DFT results

Sr2Sb (I4/mmm, No. 139), substitutional Ga impurity at the Sb site, 1 out of 10
functional: r²SCAN
net spin moment of the cell: 2 μB
largest spin moment on one atom: 0.507 μB

MnSb4Se7 (C2/m, No. 12), substitutional S impurity at the Se site (next to 1 Mn and 3 Sb), 1 out of 21
functional: r²SCAN
remark: not the ground state
net spin moment of the cell: 15 μB
largest spin moment on one atom: 4.355 μB

Cd3Hg2Se2Te3 (Cm), V substituting for Cd (next to 4 Te), 1 in 9
functional: PBEsol
remark: doubtful: the moment doesn't fit the electron count, so bands are partly filled on this k-mesh
net spin moment of the cell: 2.75 μB
largest spin moment on one atom: 2.262 μB

CoCuF6 (R-3, No. 148), substitutional Ni impurity at the Co site, 1 out of 4
functional: r²SCAN
remark: doubtful
net spin moment of the cell: 5.436 μB
largest spin moment on one atom: 3.077 μB

Sr2CoReO6 (I4/m, No. 87), neutral O monovacancy (6-fold site), 30-atom supercell
functional: PBEsol
remark: doubtful
net spin moment of the cell: 4 μB
largest spin moment on one atom: 2.239 μB

RbBrF2 (P6_3/mmc, No. 194), substitutional Se impurity at the Br site, 1 out of 8
functional: PBEsol
net spin moment of the cell: 1.002 μB
largest spin moment on one atom: 0.491 μB

RbKSb2S4 (C2, No. 5), substitutional Sn impurity at the Sb site (site 2 of 2), 1 out of 8
functional: r²SCAN
net spin moment of the cell: 1 μB
largest spin moment on one atom: 0.177 μB

AgZn2GaSe4 (Pm, No. 6), substitutional Sn impurity at the Ga site, 1 out of 4
functional: r²SCAN+D3(BJ)-ATM
net spin moment of the cell: 0.998 μB
largest spin moment on one atom: 0.161 μB

Al2SnO5 (Cmcm, No. 63), neutral Al monovacancy, 48-atom supercell
functional: r²SCAN
net spin moment of the cell: 3 μB
largest spin moment on one atom: 0.735 μB

NaSrCuF6 (P312, No. 149), neutral F monovacancy, 27-atom supercell
functional: r²SCAN
net spin moment of the cell: 5 μB
largest spin moment on one atom: 1.238 μB

In4Al4P3As5 (Cm, No. 8), neutral In monovacancy (site 4 of 4), 32-atom supercell
functional: PBEsol
remark: doubtful: the moment doesn't fit the electron count, so bands are partly filled on this k-mesh
net spin moment of the cell: 1.145 μB
largest spin moment on one atom: 0.229 μB

NaSr2RuO6 (P2_1/c, No. 14), neutral Na-on-Ru antisite defect, 40-atom supercell
functional: OFR2
remark: doubtful: the moment doesn't fit the electron count, so bands are partly filled on this k-mesh
net spin moment of the cell: 3.122 μB
largest spin moment on one atom: 0.570 μB

delafossite CuAlO2 (R-3m, No. 166), substitutional Pd impurity at the Al site, 1 out of 13
functional: vdW-DF2
net spin moment of the cell: 1 μB
largest spin moment on one atom: 0.550 μB

AgH2SO5 (P-1), neutral Ag vacancy (site 2 of 2), 36-atom cell
functional: LDA
net spin moment of the cell: 0.997 μB
largest spin moment on one atom: 0.367 μB

BeCdZn2S4 (R3m), P substituting for S (next to 1 Be and 3 Zn), 1 in 16
functional: r²SCAN
remark: doubtful: the moment doesn't fit the electron count, so bands are partly filled on this k-mesh
net spin moment of the cell: 0.778 μB
largest spin moment on one atom: 0.185 μB

Mg3Cd4ZnO8 (Pmm2, No. 25), neutral Mg monovacancy (site 2 of 2), 32-atom supercell
functional: r²SCAN+D3(BJ)-ATM
net spin moment of the cell: 1.996 μB
largest spin moment on one atom: 0.229 μB

tetragonal SrTiO3 (I4/mcm), F substituting for O (6-fold site), 1 in 24
functional: HSE06
remark: doubtful
net spin moment of the cell: 0.500 μB
largest spin moment on one atom: 0.055 μB

Rh2AgSn4 (R-3m, No. 166), substitutional Fe impurity at the Rh site, 1 out of 8
functional: PBEsol
remark: doubtful
net spin moment of the cell: 1.193 μB

UNiO4 (Imma, No. 74), neutral Ni monovacancy, 24-atom supercell
functional: PBEsol+U
remark: doubtful: the moment doesn't fit the electron count, so bands are partly filled on this k-mesh
net spin moment of the cell: 4.162 μB
largest spin moment on one atom: 1.713 μB

Ba2HfTe4 (P21/m), V substituting for Hf, 1 in 4
functional: PBEsol
net spin moment of the cell: 1 μB
largest spin moment on one atom: 1.052 μB

MgGaAlO4 (C2/m, No. 12), neutral Ga monovacancy, 42-atom supercell
functional: r²SCAN
net spin moment of the cell: 3 μB
largest spin moment on one atom: 0.637 μB

ordered Si0.5Ge0.5 (P6_3mc, No. 186), substitutional Mn impurity at the Si site (site 1 of 3), 1 out of 18
functional: WC
remark: doubtful: the moment doesn't fit the electron count, so bands are partly filled on this k-mesh
net spin moment of the cell: 3.444 μB
largest spin moment on one atom: 3.297 μB

ScSeCl, neutral Se monovacancy in a sheet, 36-atom supercell
functional: r²SCAN+D3(BJ)-ATM
remark: doubtful
net spin moment of the cell: 0.500 μB
largest spin moment on one atom: 0.062 μB

Ba2AuN (R-3m, No. 166), substitutional Ge impurity at the N site, 1 out of 13
functional: PBEsol
net spin moment of the cell: 1 μB
largest spin moment on one atom: 0.437 μB

NaAlPH (P6_3mc, No. 186), neutral Cu interstitial defect, 72-atom supercell
functional: HSE06
remark: doubtful
net spin moment of the cell: 1 μB

NaAgC2N2 (R-3m, No. 166), substitutional Cd impurity at the Ag site, 1 out of 4
functional: r²SCAN+D3(BJ)
remark: doubtful
net spin moment of the cell: 0.474 μB
largest spin moment on one atom: 0.012 μB

SrB2PtO6 (R-3, No. 148), substitutional Co impurity at the B site, 1 out of 8
functional: optB86b-vdW+U+SOC
net spin moment of the cell: 3.988 μB
largest spin moment on one atom: 3.037 μB
largest orbital moment on one atom, in size: 0.112 μB

antifluorite Mg2Ge (Fm-3m, No. 225), substitutional Re impurity at the Mg site, 1 out of 16
functional: GAM
remark: doubtful: the moment doesn't fit the electron count, so bands are partly filled on this k-mesh
net spin moment of the cell: 1.445 μB
largest spin moment on one atom: 0.663 μB

CuFeI4 (C2), neutral Cu vacancy, 36-atom cell
functional: PBEsol
remark: doubtful
net spin moment of the cell: 0.000 μB
largest spin moment on one atom: 3.401 μB

KGeF2Cl (P21/m), neutral F vacancy, 40-atom cell
functional: LDA
net spin moment of the cell: 1 μB
largest spin moment on one atom: 0.157 μB

SiO2 (P6_322, No. 182), substitutional Ir impurity at the Si site, 1 out of 12
functional: LDA
net spin moment of the cell: 1 μB
largest spin moment on one atom: 0.535 μB

InAsS3, substitutional Si impurity at the As site in a sheet, 1 out of 4
functional: LDA
remark: doubtful
net spin moment of the cell: 0.330 μB
largest spin moment on one atom: 0.045 μB